DFT results

r²SCAN predicts that Cu2Al3 (P-3m1) has a maximum phonon energy of 46 meV.
r²SCAN gives Y3ZrRh4 (P4/mmm) a maximum phonon energy of 28 meV.
r²SCAN predicts that AlB2-type vanadium diboride (P6/mmm) has a maximum phonon energy of 120 meV.
r²SCAN predicts that Mo3B (Cmcm) has a maximum phonon energy of 77 meV.
PBEsol + SOC gives Sr2ZnSn3 (P63/mmc) a maximum phonon energy of 24 meV.
PBEsol on HSE06 bands gives electrons in spinel ZnGa2O4 (Fd-3m) a maximum phonon energy of 85 meV.
r²SCAN gives Sr2Pd4ZnSi3 (P-4m2) a maximum phonon energy of 37 meV.
r²SCAN gives YbIn2 (P63/mmc) a maximum phonon energy of 20 meV.